Calculated properties

RPBE against the same mixture run on Ta3C2N in P63/mmc, compare: mixture finished: RPBE energy relative to the mixture of competing phases = 20 meV/atom